First-principles data

| formula | space group | case | theory | remark | electron effective mass [m0] |
|---|---|---|---|---|---|
| MnGa<sub>2</sub>Br<sub>4</sub>Cl<sub>4</sub> | C2/m | - | r²SCAN+U+rVV10 | - | 0.57 |
| RaAgSF | P4/nmm | - | DFT (PBEsol) | - | 0.26 |
| Ga<sub>3</sub>InAlN<sub>5</sub> | R3m | - | DFT-LDA | - | 0.26 |
| Ti<sub>4</sub>PtS<sub>10</sub> | C2/m | - | r²SCAN+rVV10 | - | 0.84 |
| C10H6Cl2N2S2 | P-1 | at 2 GPa | HSE06+D3 | - | 0.85 |
| Zr<sub>3</sub>Pt<sub>2</sub>NiGe<sub>3</sub> | P3m1 | (11-20) in-plane biaxial strain of -1% | DFT (PBEsol) | doubtful | 1.18 |
| CuTi<sub>2</sub>O<sub>5</sub> | C2/c | - | r2SCAN meta-GGA | - | 7.00 |
| Ba<sub>2</sub>La<sub>2</sub>O<sub>5</sub> | P4/mmm | - | DFT (PBEsol) | - | 0.41 |
| Cs4Au2PBi | Amm2 | - | DFT-LDA | - | 0.39 |
| Na<sub>3</sub>LuBr<sub>6</sub> | P-31c | - | r²SCAN+rVV10 | - | 3.60 |
| SrCu<sub>2</sub>O<sub>2</sub> | I4<sub>1</sub>/amd | under biaxial strain of +3% in the (100) plane, other dimensions fixed | DFT (PBEsol) | - | 1.40 |
| hexagonal CsMgPO<sub>4</sub>·6H<sub>2</sub>O | - | - | r²SCAN+rVV10 | - | 0.49 |
| sodium yttrium sulfide | R-3m | - | r²SCAN+rVV10, without spin-orbit coupling, over all directions | - | 0.55 |
| TaHSeS | R3m | - | r²SCAN+rVV10 | - | 0.64 |
| Ba<sub>3</sub>SeS<sub>2</sub> | P-3m1 | - | r²SCAN+rVV10 | - | 0.44 |
| montebrasite (LiAl(PO<sub>4</sub>)(OH)) | - | - | r2SCAN meta-GGA | - | 0.52 |
| Be<sub>2</sub>HgZnTe<sub>4</sub> | P3m1 | - | DFT (PBEsol) | - | 0.11 |
| PoTeSe<sub>4</sub> | C2 | - | r2SCAN meta-GGA | - | 0.14 |
| Zn2Sn2SbP3 | C2 | - | optB88-vdW | doubtful: the gap is so narrow that the bands may be inverted | 0.03 |
| As<sub>2</sub>SnTeSe<sub>4</sub> | P1 | lattice parameters set to Sb<sub>2</sub>SnTeSe<sub>4</sub> values | DFT (PBEsol) | doubtful | 0.73 |
| K<sub>3</sub>NaW<sub>2</sub>O<sub>8</sub> | C2/c | - | r2SCAN meta-GGA | - | 2.80 |
| Cs<sub>2</sub>TlCaCl<sub>5</sub> | P4/mmm | - | r²SCAN+rVV10 | - | 0.71 |
| Na<sub>2</sub>Zr(OH)<sub>6</sub> | P-3 | - | r²SCAN+rVV10 | - | 3.10 |
| zinc fluorogermanate | R-3 | - | r2SCAN meta-GGA | - | 0.54 |